DFT results

AgP15 in P-1, Se_P defect, Wyckoff position 2i (0.37, 0.55, 0.63) by DFT-HSE06 → transition level ε(1+/0) measured from the VBM 1.28 eV, transition level ε(1+/0) measured down from the CBM 0.36 eV, transition level ε(0/1-) measured from the VBM 1.30 eV, transition level ε(0/1-) measured down from the CBM 0.34 eV